Computed values

Compound  Symmetry  Method  Result
In₂PdSrSi  I4mm  r2SCAN meta-GGA  imaginary part of the interband dielectric function at 3 eV 13; imaginary part of the interband dielectric function at 5 eV 5.5
GaPt₆La₂Si  Pmmn  r2SCAN meta-GGA  imaginary part of the interband dielectric function at 0.5 eV 82; imaginary part of the interband dielectric function at 0.75 eV 44; imaginary part of the interband dielectric function at 1 eV 28; imaginary part of the interband dielectric function at 1.25 eV 21; imaginary part of the interband dielectric function at 1.5 eV 22; imaginary part of the interband dielectric function at 2 eV 18
CuZn2SnSe4  I-42m  r2SCAN+rVV10  imaginary part of the interband dielectric function at 3 eV 5.3; imaginary part of the interband dielectric function at 5 eV 7.9
La₄SbS₃  Pmmm  r2SCAN+rVV10  imaginary part of the interband dielectric function at 0.5 eV 28; imaginary part of the interband dielectric function at 0.75 eV 9.6; imaginary part of the interband dielectric function at 1 eV 4.7; imaginary part of the interband dielectric function at 1.25 eV 2.6; imaginary part of the interband dielectric function at 1.5 eV 2.2; imaginary part of the interband dielectric function at 2 eV 2.9
Nb3RhN  Cmcm  r2SCAN meta-GGA  imaginary part of the interband dielectric function at 3 eV 18; imaginary part of the interband dielectric function at 5 eV 12
PtAu3Zn8  Fmmm  r2SCAN meta-GGA  imaginary part of the interband dielectric function at 3 eV 5.8; imaginary part of the interband dielectric function at 5 eV 4.4
Ni₃Te₄  C2/m  r2SCAN meta-GGA  imaginary part of the interband dielectric function at 0.5 eV 116; imaginary part of the interband dielectric function at 0.75 eV 69; imaginary part of the interband dielectric function at 1 eV 49; imaginary part of the interband dielectric function at 1.25 eV 33; imaginary part of the interband dielectric function at 1.5 eV 23; imaginary part of the interband dielectric function at 2 eV 14
Ir₅WTa₄  P4/mmm  r2SCAN meta-GGA  imaginary part of the interband dielectric function at 3 eV 24; imaginary part of the interband dielectric function at 5 eV 14
InAu₄La  F-43m  r2SCAN meta-GGA  imaginary part of the interband dielectric function at 0.5 eV 9.7; imaginary part of the interband dielectric function at 0.75 eV 117; imaginary part of the interband dielectric function at 1 eV 75; imaginary part of the interband dielectric function at 1.25 eV 53; imaginary part of the interband dielectric function at 1.5 eV 53; imaginary part of the interband dielectric function at 2 eV 19
AlRu₂Ca₂  Immm  r2SCAN meta-GGA  imaginary part of the interband dielectric function at 3 eV 12; imaginary part of the interband dielectric function at 5 eV 3.9
Zn₄NiMg  Pmma  r2SCAN meta-GGA  imaginary part of the interband dielectric function at 0.5 eV 117; imaginary part of the interband dielectric function at 0.75 eV 68; imaginary part of the interband dielectric function at 1 eV 38; imaginary part of the interband dielectric function at 1.25 eV 25; imaginary part of the interband dielectric function at 1.5 eV 22; imaginary part of the interband dielectric function at 2 eV 24
Sn₂InAgBa  I-4m2  r2SCAN meta-GGA  imaginary part of the interband dielectric function at 3 eV 15; imaginary part of the interband dielectric function at 5 eV 5.3
Ga₂PtLa₅  Pbam  r2SCAN meta-GGA  imaginary part of the interband dielectric function at 0.5 eV 74; imaginary part of the interband dielectric function at 0.75 eV 53; imaginary part of the interband dielectric function at 1 eV 42; imaginary part of the interband dielectric function at 1.25 eV 31; imaginary part of the interband dielectric function at 1.5 eV 25; imaginary part of the interband dielectric function at 2 eV 19
SnY₄TeSe₂  P2/m  r2SCAN+rVV10  imaginary part of the interband dielectric function at 0.5 eV 17; imaginary part of the interband dielectric function at 0.75 eV 17; imaginary part of the interband dielectric function at 1 eV 8.2; imaginary part of the interband dielectric function at 1.25 eV 7.5; imaginary part of the interband dielectric function at 1.5 eV 6.9; imaginary part of the interband dielectric function at 2 eV 8.0
Al₄Ga₃PdSr₂  P-4m2  r2SCAN meta-GGA  imaginary part of the interband dielectric function at 3 eV 20; imaginary part of the interband dielectric function at 5 eV 5.8
Y2Ni3Ga4Al  P-4m2  r2SCAN meta-GGA  imaginary part of the interband dielectric function at 3 eV 11; imaginary part of the interband dielectric function at 5 eV 9.3